- Gd4Co3Ga16 [P4/mmm]: DFT-r2SCAN maximum local magnetic moment 7.09 μB, μ0M 0.00 T, abs((N_↑ − N_↓)/(N_↑ + N_↓)) at EF 0.00 %, E(lowest non-FM order) − E(FM) -17 meV per magnetic atom
- Co5Ni3Pt7 [Cmmm]: DFT-r2SCAN (remark: the magnetic order is undecided) maximum local magnetic moment 2.21 μB, μ0M 0.90 T, abs((N_↑ − N_↓)/(N_↑ + N_↓)) at EF 63 %, E(lowest non-FM order) − E(FM) 1 meV per magnetic atom
- CrZrVTe4 [Cm]: DFT-r2SCAN (remark: the magnetic order is undecided) maximum local magnetic moment 3.57 μB, μ0M 0.00 T, abs((N_↑ − N_↓)/(N_↑ + N_↓)) at EF 0.00 %, E(lowest non-FM order) − E(FM) -3 meV per magnetic atom
- BaVO3 [I4/mcm]: r²SCAN+U maximum local magnetic moment 0.78 μB, μ0M 0.00 T, E(lowest non-FM order) − E(FM) -13 meV per magnetic atom
- Li4Cr2Si3O10 [C2/c]: r²SCAN+U maximum local magnetic moment 3.11 μB, μ0M 0.00 T, E(lowest non-FM order) − E(FM) -15 meV per magnetic atom
- BiMnO(AsO4) [P-1]: r²SCAN+U maximum local magnetic moment 4.22 μB, μ0M 0.00 T, E(lowest non-FM order) − E(FM) -4 meV per magnetic atom
- V5Ru2Pt3 [Cmmm]: DFT-r2SCAN maximum local magnetic moment 1.18 μB, μ0M 0.00 T, abs((N_↑ − N_↓)/(N_↑ + N_↓)) at EF 0.00 %, E(lowest non-FM order) − E(FM) -47 meV per magnetic atom
- Y6CN2 [C2/m]: r²SCAN+rVV10 maximum local magnetic moment 0.13 μB, μ0M 0.00 T, abs((N_↑ − N_↓)/(N_↑ + N_↓)) at EF 0.00 %
- NiV2O6 [P-1]: r²SCAN+rVV10 maximum local magnetic moment 1.57 μB, μ0M 0.00 T, E(lowest non-FM order) − E(FM) -2 meV per magnetic atom
- Al4V2O9 [P-3c1]: r²SCAN+U maximum local magnetic moment 1.53 μB, μ0M 0.00 T, E(lowest non-FM order) − E(FM) -2 meV per magnetic atom
- Sc6VTe7I7 [R32]: r²SCAN+D4 maximum local magnetic moment 2.00 μB, μ0M 0.00 T, E(lowest non-FM order) − E(FM) -2 meV per magnetic atom
- NbFe2 [P6222]: r²SCAN+rVV10 maximum local magnetic moment 2.59 μB, μ0M 1.19 T, abs((N_↑ − N_↓)/(N_↑ + N_↓)) at EF 18 %, E(lowest non-FM order) − E(FM) 69 meV per magnetic atom